First-principles data

DFT (LDA) run on W5Nb4 (P-3m1) finished: unit cell volume (9 atoms) = 144.1 Å³
DFT (r2SCAN) run on AlPt2PaSi (P4/nmm) finished: unit cell volume = 176.9 Å³, number of atoms in the cell = 10, volume per atom = 17.69 Å³
SCAN+rVV10 run on Cu5Ag (P4/mmm) finished: unit cell volume (Z = 1) = 73.21 Å³
r2SCANh run on LiGaSi2As4 (I-4) finished: unit cell volume = 342.4 Å³, number of atoms in the cell = 16
DFT-PBEsol run on SiB (R3m) finished: unit cell volume (hexagonal axes) = 122.5 Å³, number of formula units Z = 6, volume per atom = 10.21 Å³
DFT-PBEsol run on Al2CoIr (Fm-3m) finished: unit cell volume = 200.0 Å³, number of atoms in the cell = 16, volume per atom = 12.50 Å³
DFT (r2SCAN) run on Ga3B2P3Sb2 (R3m) finished: unit cell volume (hexagonal axes, 30 atoms) = 587.4 Å³
rev-vdW-DF2 run on MgAsSe3 (R-3) finished: unit cell volume (hexagonal axes, 30 atoms) = 745.0 Å³
DFT (r2SCAN) run on cubic YbF2 finished: unit cell volume (Z = 4) = 170.6 Å³, volume per atom = 14.22 Å³
hybrid DFT (HSE06) run on Al4SiO8 (P21/c) finished: unit cell volume (26 atoms) = 215.0 Å³, volume per atom = 8.270 Å³
DFT (r2SCAN) run on AuNb3Ta3 (P-1) finished: unit cell volume (14 atoms) = 249.1 Å³
DFT-PBEsol run on NaCs3Se (Pm-3m) finished: unit cell volume = 335.6 Å³, number of atoms in the cell = 5
DFT (r2SCAN) run on Zn2Ge3O8 (P4332) finished: unit cell volume (52 atoms) = 554.8 Å³
PW91 run on AgK4Cl5 (Immm) finished: unit cell volume (Z = 2) = 585.8 Å³
DFT (r2SCAN) run on Cd2TeO5 (Cmcm) finished: unit cell volume = 464.0 Å³, number of atoms in the cell = 32, volume per atom = 14.50 Å³
r2SCAN+U run on Mn3Sr5As2F10 (Cm) finished: unit cell volume = 698.0 Å³, number of formula units Z = 2